Simulation summary

compound & space group & case & theory & result & expt. \\
\hline
Ag2CuSiSe4 & I-4 & - & DFT (r2SCAN) & energy above hull 24 meV/atom; cohesive energy 3.35 eV/atom; states at Fermi level 0.98 per eV per atom; unenhanced Sommerfeld coefficient 18.40 mJ/(mol K²); density 5.54 g/cm³ & - \\
Ba$_{6}$Mg$_{5}$Ag & Cmmm & - & DFT (r2SCAN) & energy above hull 35 meV/atom; cohesive energy 2.04 eV/atom; states at Fermi level 0.81 per eV per atom; unenhanced Sommerfeld coefficient 22.9 mJ/(mol K²); density 3.59 g/cm³ & - \\
VCrB$_{4}$ & Pmma & - & PBEsol+DMFT & electronic heat capacity coefficient γ 25.026 mJ/(mol K²) & - \\
BaCuInF$_{7}$ & C2/c & - & DFT (r2SCAN) & vibrational entropy (50 K) 31 J/(mol K); vibrational entropy (100 K) 93 J/(mol K); vibrational entropy (200 K) 201 J/(mol K); vibrational entropy (298 K) 283 J/(mol K); vibrational entropy (600 K) 444 J/(mol K); vibrational entropy (1000 K) 568 J/(mol K) & - \\
sodium hexachlorohafnate (Na$_{2}$HfCl$_{6}$) & R$\bar{3}$ & - & r²SCAN+rVV10 & vibrational entropy (50 K) 46.8 J/(mol K); vibrational entropy (100 K) 120.6 J/(mol K); vibrational entropy (200 K) 240.3 J/(mol K); vibrational entropy (298 K) 322.2 J/(mol K); vibrational entropy (600 K) 473.4 J/(mol K); vibrational entropy (1000 K) 587.7 J/(mol K) & - \\
Pd$_{5}$Ag$_{3}$ & Fmmm & - & DFT (r2SCAN) & energy above hull 10 meV/atom; cohesive energy 3.69 eV/atom; states at Fermi level 0.63 per eV per atom; unenhanced Sommerfeld coefficient 11.84 mJ/(mol K²); density 11.3 g/cm³ & - \\
Hf$_{2}$V$_{3}$Ni & R$\bar{3}$m & fixed Ta$_{2}$V$_{3}$Ni cell & PBEsol+DMFT & electronic heat capacity coefficient γ 16.308 mJ/(mol K²) & - \\
Bi$_{3}$AlO$_{6}$ & P2$_{1}$ & - & a learned potential, harmonic, on a structure that the potential relaxed and DFT didn't & ratio of the lowest phonon gap's upper edge to its lower (1 if there is no gap) by a learned potential 1.07; zero-point energy by a learned potential 56.2 meV per atom; vibrational entropy at 298 K by a learned potential 260 J/(mol K) & - \\
TaNiAl2 & P4/mmm & - & PBEsol+DMFT & electronic heat capacity coefficient γ 4.664 mJ/(mol K²) & - \\
ScZrCoIr & F-43m & - & DFT (r2SCAN) & energy above hull 0.0 meV/atom; cohesive energy 6.14 eV/atom; states at Fermi level 0.33 per eV per atom; unenhanced Sommerfeld coefficient 3.08 mJ/(mol K²); density 9.57 g/cm³; formation energy with spin-orbit coupling -0.744 eV/atom & - \\
chromium diarsenide (CrAs$_{2}$) & C2/m & +1.5% [001] uniaxial strain & PBEsol+DMFT & electronic heat capacity coefficient γ 4.449 mJ/(mol K²) & - \\
Ti5SnIn2O2 & I4/mmm & - & PBEsol+DMFT & electronic heat capacity coefficient γ 23.66 mJ/(mol K²) & - \\
KTl3Mn2Cl9 & P-3m1 & - & r²SCAN+U+rVV10 & energy above hull 79 meV/atom; states at Fermi level 0.15 per eV per atom; unenhanced Sommerfeld coefficient 5.2 mJ/(mol K²); density 4.24 g/cm³; formation energy with spin-orbit coupling -1.375 eV/atom & - \\
SnIrSe$_{3}$ & P2$_{1}$/m & - & r²SCAN+rVV10 & energy above hull 101 meV/atom; cohesive energy 4.20 eV/atom; states at Fermi level 0.34 per eV per atom; unenhanced Sommerfeld coefficient 4.05 mJ/(mol K²); density 7.92 g/cm³; formation energy with spin-orbit coupling -0.363 eV/atom & - \\
TiNb$_{2}$Mn$_{3}$ & P4/mmm & - & PBEsol+DMFT & electronic heat capacity coefficient γ 20.508 mJ/(mol K²) & - \\
NbCoAs & Pnma & - & PBEsol+DMFT & electronic heat capacity coefficient γ 7.176 mJ/(mol K²) & - \\
Mg$_{2}$PtIn$_{8}$ & P4/mmm & - & DFT (r2SCAN) & cohesive energy 2.75 eV/atom; states at Fermi level 0.37 per eV per atom; unenhanced Sommerfeld coefficient 9.5 mJ/(mol K²); density 7.46 g/cm³; formation energy with spin-orbit coupling -0.174 eV/atom & - \\
Cu2Sb & C2/m & - & r²SCAN+rVV10 & energy above hull 89 meV/atom; cohesive energy 3.60 eV/atom; states at Fermi level 0.31 per eV per atom; unenhanced Sommerfeld coefficient 2.22 mJ/(mol K²); density 8.22 g/cm³; formation energy with spin-orbit coupling 0.091 eV/atom & Cu2Sb (cuprostibite, P4/nmm): density 8.42 g/cm³ (calculated from cell, natural mineral, X-ray); Cu2Sb (γ, P4/nmm): formation enthalpy -12.6 kJ/mol \\
Sr$_{6}$PtSb$_{2}$ & P$\bar{6}$2m & - & r²SCAN+rVV10 & energy above hull 80 meV/atom; cohesive energy 3.48 eV/atom; states at Fermi level 0.36 per eV per atom; unenhanced Sommerfeld coefficient 7.56 mJ/(mol K²); density 5.12 g/cm³; formation energy with spin-orbit coupling -0.873 eV/atom & - \\
Sr$_{2}$MgFeO$_{6}$ & Fm$\bar{3}$m & - & r²SCAN+U & energy above hull 57 meV/atom; states at Fermi level 0.26 per eV per atom; unenhanced Sommerfeld coefficient 6.1 mJ/(mol K²); density 5.04 g/cm³ & - \\
CaCo3CuB & P6/mmm & - & PBEsol+DMFT & electronic heat capacity coefficient γ 43.794 mJ/(mol K²) & - \\
W$_{7}$Co$_{6}$ & R$\bar{3}$m & - & DFT (r2SCAN) & energy above hull 91 meV/atom; cohesive energy 6.38 eV/atom; states at Fermi level 0.84 per eV per atom; unenhanced Sommerfeld coefficient 25.6 mJ/(mol K²); density 16.12 g/cm³; formation energy with spin-orbit coupling 0.099 eV/atom & - \\
Ba2Sb2O5 & P21/c & - & DFT (r2SCAN) & isochoric heat capacity (50 K) 62.1 J/(mol K); isochoric heat capacity (100 K) 117.0 J/(mol K); isochoric heat capacity (200 K) 169.2 J/(mol K); isochoric heat capacity (298 K) 192.6 J/(mol K); isochoric heat capacity (600 K) 215.1 J/(mol K); isochoric heat capacity (1000 K) 220.5 J/(mol K) & - \\
L21 Co$_{2}$NbGa & - & - & DFT (r2SCAN) & isochoric heat capacity (50 K) 16.0 J/(mol K); isochoric heat capacity (100 K) 54.8 J/(mol K); isochoric heat capacity (200 K) 84.4 J/(mol K); isochoric heat capacity (298 K) 92.4 J/(mol K); isochoric heat capacity (600 K) 98.0 J/(mol K); isochoric heat capacity (1000 K) 99.2 J/(mol K) & - \\
Ta$_{2}$V$_{3}$Si & P6$_{3}$/mmc & - & DFT (r2SCAN) & isochoric heat capacity (50 K) 30.0 J/(mol K); isochoric heat capacity (100 K) 79.2 J/(mol K); isochoric heat capacity (200 K) 122.4 J/(mol K); isochoric heat capacity (298 K) 136.2 J/(mol K); isochoric heat capacity (600 K) 145.8 J/(mol K); isochoric heat capacity (1000 K) 148.2 J/(mol K) & - \\
TiVMnFe & P4mm & - & DFT (r2SCAN) & energy above hull 61 meV/atom; cohesive energy 4.48 eV/atom; states at Fermi level 0.56 per eV per atom; unenhanced Sommerfeld coefficient 5.32 mJ/(mol K²); density 6.53 g/cm³ & - \\
BaSn$_{6}$Te$_{8}$ & P$\bar{3}$ & - & r²SCAN+rVV10 & energy above hull 101 meV/atom; cohesive energy 3.29 eV/atom; states at Fermi level 0.47 per eV per atom; unenhanced Sommerfeld coefficient 16.7 mJ/(mol K²); density 6.13 g/cm³; formation energy with spin-orbit coupling -0.413 eV/atom & - \\
V$_{2}$Ta$_{3}$W$_{2}$C$_{7}$ & R3m & - & PBEsol+DMFT & electronic heat capacity coefficient γ 19.96 mJ/(mol K²) & - \\
Cu(CO)(PF6) & P213 & - & a learned potential, harmonic, at constant volume, without any electrons' part, on a structure that the potential relaxed and DFT didn't & harmonic heat capacity at 298 K by a learned potential 179 J/(mol K) & - \\
PrNi$_{5}$ & P6/mmm & - & PBEsol+DMFT & electronic heat capacity coefficient γ 34.218 mJ/(mol K²) & Sommerfeld coefficient 40.02 mJ/(mol K²) (hexagonal) \\
CaZnAl$_{3}$ & I4mm & - & DFT (r2SCAN) & energy above hull 0.0 meV/atom; cohesive energy 3.18 eV/atom; states at Fermi level 0.21 per eV per atom; unenhanced Sommerfeld coefficient 2.45 mJ/(mol K²); density 3.14 g/cm³ & - \\
SrY$_{2}$Ir$_{2}$ & I4/mmm & - & DFT (r2SCAN) & energy above hull 83 meV/atom; cohesive energy 5.47 eV/atom; states at Fermi level 0.33 per eV per atom; unenhanced Sommerfeld coefficient 3.90 mJ/(mol K²); density 8.39 g/cm³; formation energy with spin-orbit coupling -0.590 eV/atom & - \\